Calculated properties

At the DFT-r2SCAN level, KNp₂S₆ [Immm] (remark: another spin order may be lower) shows a total magnetic moment of 7.00 μB/formula unit.
According to r2SCAN+U, ZnMnSi2O6 [P21/c] (remark: the magnetic order is undecided) has a total magnetic moment of 0.00 μB/formula unit.
At the DFT-r2SCAN level, Ca₃CuAu₆Ge₄ [Imm2] shows a total magnetic moment of 0.00 μB/formula unit.
At the DFT-r2SCAN level, HfNiAl [P-62m] shows a total magnetic moment of 0.00 μB/formula unit.
According to DFT-r2SCAN, Sc₃Sn [Pmmn] has a total magnetic moment of 0.00 μB/formula unit.
At the DFT-r2SCAN level, CsAg₂Fe₂F₇ [I4/mmm] shows a total magnetic moment of 0.00 μB/formula unit.
According to HSE06+D3, Sb2Te3 [R-3m] has a total magnetic moment of 0.00 μB/formula unit.
According to DFT-r2SCAN, Mn3As [Cmcm] has a total magnetic moment of 0.00 μB/formula unit.
At the DFT-r2SCAN level, LaMnCuP₂ [F222] (remark: another spin order may be lower) shows a total magnetic moment of 3.14 μB/formula unit.
At the DFT-PBE level, Cu₄Be₃B₃S₁₀ [C2] shows a total magnetic moment of 0.00 μB/formula unit.
According to rev-vdW-DF2, strontium selenogallate [I4̄] has a total magnetic moment of 0.00 μB/formula unit.
At the DFT-r2SCAN level, Ca2Cu2O5 [Pna21] shows a total magnetic moment of 0.00 μB/formula unit.
According to DFT-r2SCAN, Y₃Cu₄Si₄ [Immm] has a total magnetic moment of 0.00 μB/formula unit.
At the DFT-r2SCAN level, FeAl₆Ge₂ [P6̄2m] (remark: the magnetic order is undecided) shows a total magnetic moment of 0.00 μB/formula unit.
At the DFT-r2SCAN level, BaMg₅Hg₂ [Immm] shows a total magnetic moment of 0.00 μB/formula unit.
At the DFT-r2SCAN level, LaPt₂Al [I4₁/amd] shows a total magnetic moment of 0.00 μB/formula unit.
At the DFT-r2SCAN level, In₂AsP₃O₁₂ [P6₃] shows a total magnetic moment of 0.00 μB/formula unit.
According to DFT-PBEsol, Co₂PtNi₅ [Cmmm] (remark: another spin order may be lower) has a total magnetic moment of 7.06 μB/formula unit.
At the DFT-HSE06 level, Mn₂Pt₁₀AsP [I4/mmm] (remark: another spin order may be lower) shows a total magnetic moment of 9.75 μB/formula unit.
At the DFT-HSE06 level, IrTaO₄ [C2/c] shows a total magnetic moment of 0.00 μB/formula unit.
At the r2SCANh level, MgAl₂SiAs₄ [Pc] shows a total magnetic moment of 0.00 μB/formula unit.
According to r2SCAN+U, Na₂MgFeF₇ [Imma] has a total magnetic moment of 0.00 μB/formula unit.
At the DFT-HSE06 level, åkermanite-type Ba₂CoGe₂O₇ shows a total magnetic moment of 0.00 μB/formula unit.
At the rev-vdW-DF2 level, CaBi2Te2Se2 [R-3m] shows a total magnetic moment of 0.00 μB/formula unit.
According to DFT-r2SCAN, Mg2AlTi9N12 [P-3m1] has a total magnetic moment of 0.00 μB/formula unit.
At the SCAN+rVV10 level, CrAsTe [Pca21] shows a total magnetic moment of 3.0 μB/formula unit.
At the DFT-r2SCAN level, RbBaHf₆N₉ [C2] shows a total magnetic moment of 0.00 μB/formula unit.
According to BEEF-vdW, MnPd₃Au₄ [Immm] (remark: another spin order may be lower) has a total magnetic moment of 4.64 μB/formula unit.
According to DFT-r2SCAN, LuB4 [P4/mbm] has a total magnetic moment of 0.00 μB/formula unit.
At the DFT-r2SCAN level, KBaIn₂Nb₄O₁₂ [R3̄m] shows a total magnetic moment of 0.00 μB/formula unit.
At the DFT-r2SCAN level, Na₂SiS₃ [Cmc2₁] shows a total magnetic moment of 0.00 μB/formula unit.
According to r2SCAN+U+rVV10, Ni₂SnRuO₆ [C2] has a total magnetic moment of 0.00 μB/formula unit.